## BaPdO3 [Pm-3m]
DFT-r2SCAN results
net magnetic moment: 0.11 μB/atom

## Rb3Ca2Br3Cl4 [Immm]
r2SCAN+rVV10 results
electron density of states mass: 0.42 m_e
effective density of conduction states at 300 K: 6.9e+18 per cm³
distance to the next conduction band: 0.39 eV
hole mass: 4.3 m_e
hole density of states mass: 8.4 m_e
effective density of valence states at 300 K: 6.1e+20 per cm³

## 3R-WSe2 [R3m], N on Se's site, site 3a at 0 0 0.25, in the growth that favours it most
r2SCAN+rVV10 with HSE06 band edges results
formation energy with Fermi level in mid gap: 0.90 eV

## AlVO4-type AlPO4 [P-1]
DFT-HSE06 results
calculated band gap: 7.70 eV
observed: AlPO4 (phase not stated): optical gap = 8.1 eV